Calculated properties

| formula | space group | system | method | remark | formation energy with Fermi level in mid gap [eV] |
|---|---|---|---|---|---|
| In2SSe2 | C2/m | S on the Se site (S_Se), 4i, frac. coords. 0.1 0 0.81, growth conditions minimizing the defect's E_form | r2SCAN+rVV10 with HSE06 band edges | The perfect crystal gains by a distortion that a defect or a carrier set off in another calculation, so it is probably unstable at 0 K, and these numbers are for the undistorted form | 0.07 |
| indium aluminum nitride InAlN2 | Pmc2_1 | Mg at the Al position (Mg_Al), chemical potentials set by the host's decomposition products | r2SCAN with HSE06 band edges | further charges may be stable | 0.96 |